Calculated properties

Mn3Cu4Ge2 in P-62m, no. 189 by HISS -> average DOS within approximately ±0.4 eV of the Fermi level 0.243 states/eV per atom, spin polarization around the Fermi energy -20.55 %, largest local magnetic moment (spin contribution) 4.092 μB
NbSeS in P3m1, 1 + 1 superlattice by r2SCAN+D3(BJ) -> average DOS within approximately ±0.4 eV of the Fermi level 0.531 states/eV per atom
ordered CaNbSn0.5Ge0.5 in Cmcm, no. 63, uniaxial strain ∥ [010]: -0.5% by HSE06 hybrid DFT -> average DOS within approximately ±0.4 eV of the Fermi level 0.523 states/eV per atom, ΔE vs. the undeformed cell 0.173 meV per atom, applied uniaxial stress (σ > 0 for tension) -0.428 GPa
LaPd3In2 in P63/mmc, no. 194, neutral In vacancy, supercell size: 36 atoms by MS-B86bl -> average DOS within approximately ±0.4 eV of the Fermi level 0.538 states/eV per atom
Ca2NiAuIn4 in Amm2, no. 38 by HSE03 -> average DOS within approximately ±0.4 eV of the Fermi level 0.335 states/eV per atom, Voigt–Reuss–Hill shear modulus 33.92 GPa, Young's modulus (Voigt–Reuss–Hill average) 85.58 GPa, highest Γ-point phonon frequency of the simulation cell 191.2 cm-1, Poisson's ratio (Hill) 0.261, polycrystalline longitudinal sound velocity 3.812 km/s
ordered Hf0.75Ti0.25P in P-3m1, no. 164 by LAK -> average DOS within approximately ±0.4 eV of the Fermi level 0.299 states/eV per atom
HfTiS4 in P-3m1, 2 + 2 superlattice by DFT-LDA -> average DOS within approximately ±0.4 eV of the Fermi level 0.450 states/eV per atom
CoPd2 in Cmcm, no. 63, parallel (FM) spin order by WC -> average DOS within approximately ±0.4 eV of the Fermi level 1.167 states/eV per atom, spin polarization around the Fermi energy -66.81 %, largest local magnetic moment (spin contribution) 2.039 μB